Calculated properties

Calculations on InAu₄Mg₃ [P4/mmm, No. 123] with DFT-r2SCAN yield an ε_1 at 633 nm of -31 and an ε_2 at 633 nm of 18. Calculations on AuTi₃C [Cmcm, No. 63] with DFT-r2SCAN yield an ε_1 at 633 nm of -1.3 and an ε_2 at 633 nm of 19. Calculations on Sn₄Ga₃ZnBa₂ [P4̄m2, No. 115] with DFT-r2SCAN yield an ε_1 at 633 nm of 5.2 and an ε_2 at 633 nm of 28. With DFT-r2SCAN, we obtain for Zn₅AuPd [P4/mmm, No. 123] an ε_1 at 633 nm of -17 and an ε_2 at 633 nm of 12. With DFT-r2SCAN, we obtain for AlWRu₂ [Fm3̄m, No. 225] an ε_1 at 633 nm of 25 and an ε_2 at 633 nm of 16. Calculations on Pt5Ag2Zn [I4/mmm] with DFT-r2SCAN yield an ε_1 at 633 nm of -12 and an ε_2 at 633 nm of 25. Calculations on GaPtMg₂ [P6₃/mmc, No. 194] with DFT-r2SCAN yield an ε_1 at 633 nm of 3.7 and an ε_2 at 633 nm of 14. With DFT-r2SCAN, we obtain for Zn₂Ag₅ [C2/c, No. 15] an ε_1 at 633 nm of -23 and an ε_2 at 633 nm of 5.7. Calculations on PtLa₆Se₃S₂ [C2/m, No. 12] with r2SCAN+rVV10 yield an ε_1 at 633 nm of -1.2 and an ε_2 at 633 nm of 3.5. Calculations on InCuZr [P6̄2m, No. 189] with DFT-r2SCAN yield an ε_1 at 633 nm of 3.4 and an ε_2 at 633 nm of 22. With DFT-r2SCAN, we obtain for Ti2PdPt3 [Cmmm] an ε_1 at 633 nm of 6.9 and an ε_2 at 633 nm of 28. With r2SCAN+rVV10, we obtain for Rb3Ag2Br7 [I4/mmm] an ε_1 at 633 nm of 0.05 and an ε_2 at 633 nm of 1.0. Calculations on FeMn₃ [Cmmm, No. 65] with DFT-r2SCAN yield an ε_1 at 633 nm of 2.6 and an ε_2 at 633 nm of 29. Calculations on Ir₂RhScB [P4/mmm, No. 123] with DFT-r2SCAN yield an ε_1 at 633 nm of 11 and an ε_2 at 633 nm of 23. With r2SCAN+rVV10, we obtain for La₆Ge₂AsS₃ [C2/m, No. 12] an ε_1 at 633 nm of 4.9 and an ε_2 at 633 nm of 6.8. Calculations on Cu₃PdSr₂Sb₄ [P4̄m2, No. 115] with DFT-r2SCAN yield an ε_1 at 633 nm of 1.0 and an ε_2 at 633 nm of 5.6. Calculations on AlMgSr [Pnma, No. 62] with DFT-r2SCAN yield an ε_1 at 633 nm of -11 and an ε_2 at 633 nm of 18. Calculations on AuIr₂RuLa₆ [R3, No. 146] with DFT-r2SCAN yield an ε_1 at 633 nm of 3.8 and an ε_2 at 633 nm of 18. With DFT-r2SCAN, we obtain for BiAgPt₄ [F4̄3m, No. 216] an ε_1 at 633 nm of -8.1 and an ε_2 at 633 nm of 28. With DFT-r2SCAN, we obtain for Sr2NiSi3 [Pmm2] an ε_1 at 633 nm of 2.4 and an ε_2 at 633 nm of 9.7. With DFT-r2SCAN, we obtain for NiTi₆S₂ [P6̄2m, No. 189] an ε_1 at 633 nm of -2.4 and an ε_2 at 633 nm of 26. With DFT-r2SCAN, we obtain for La5Cu2Ga5 [C2/m] an ε_1 at 633 nm of -3.0 and an ε_2 at 633 nm of 17. With DFT-r2SCAN, we obtain for Sn₄Cu₃PdLa₂ [P4̄m2, No. 115] an ε_1 at 633 nm of -2.9 and an ε_2 at 633 nm of 18. Calculations on SnGaInZn [F4̄3m, No. 216] with DFT-r2SCAN yield an ε_1 at 633 nm of -52 and an ε_2 at 633 nm of 15.